Simulation summary

Task: estimate the HSE06 result for Na5Cd2InZr2O10 in #12.
Answer: magnetization M 0.0 μ_B/atom

Q: What does MVS give for CuAl2-type iron distannide (shear strain of +3% between the [100] and [001] directions)?
A: The magnetization M is 0.6 μ_B/atom.

Q: What does r²SCAN give for LiLuScTaO6 in Pc?
A: The magnetization M is 0.0 μ_B/atom.

Task: estimate the r²SCAN+rVV10 result for Ag2BiGeO5 in #2.
Answer: magnetization M 0.1 μ_B/atom

Q: What does r²SCAN give for a (0 0 1) slab of UMn4P2 in #136 (7.1 Å thick film) (remark: doubtful)?
A: The magnetization M is 1.6 μ_B/atom.

Task: estimate the r²SCAN+rVV10 result for TlCuAsBr6 in #5.
Answer: magnetization M 0.0 μ_B/atom

Task: estimate the r²SCAN+U result for In3UCl7 in #8.
Answer: magnetization M 0.2 μ_B/atom

Task: estimate the r²SCAN+U result for Fe2P2O7 (ferrous pyrophosphate) in #2.
Answer: magnetization M 0.0 μ_B/atom

Q: What does r²SCAN give for Hf2Ti3In3 in #71?
A: The magnetization M is 0.0 μ_B/atom.

Q: What does r²SCAN give for Tl3PaV2S6 in #12?
A: The magnetization M is 0.0 μ_B/atom.

Task: estimate the r²SCAN result for ZnGeTeO6 in #149.
Answer: magnetization M 0.0 μ_B/atom

Task: estimate the r²SCAN+U+rVV10 result for Pb5CuBr12 in #12.
Answer: magnetization M 0.1 μ_B/atom

Q: What does r²SCAN+U+rVV10 give for K2CoI4 in #11?
A: The magnetization M is 0.0 μ_B/atom.

Q: What does mBEEF give for Rb2PuO2Cl4 in #12?
A: The magnetization M is 0.2 μ_B/atom.

Q: What does HSE06 give for Sr6FeCoC8 in #2?
A: The magnetization M is 0.1 μ_B/atom.

Task: estimate the optB86b-vdW result for BiAsSe3 in #62.
Answer: magnetization M 0.0 μ_B/atom